Simulation summary

Calculations on La2ONAt (C2/m) with r²SCAN+rVV10 yield a hole mass (along b) of 2.3 m_e and a hole mass (at 8° from a) of 38 m_e.
Calculations on holes in CdI2-type magnesium diiodide (P-3m1) with HSE06 + spin-orbit coupling yield a highest power factor over relaxation time (300 K) of 9.2 ×10¹⁰ W/(m K² s), a highest power factor over relaxation time (600 K) of 24 ×10¹⁰ W/(m K² s) and a highest power factor over relaxation time (900 K) of 39 ×10¹⁰ W/(m K² s).
Calculations on potassium actinium plutonium selenide (K3Ac3PuSe8) (R-3m) with r²SCAN+rVV10 yield a net magnetic moment of 0.00 μB/atom.
Calculations on the (001) surface of SrLa2Ta2N6 (I4/mmm) (ending in half a plane of Sr over 2 N, from the bulk band edges) with HSE06 (remark: The ionisation energy lies outside the usual range, so it may be wrong) yield a surface electron affinity of 0.44 eV.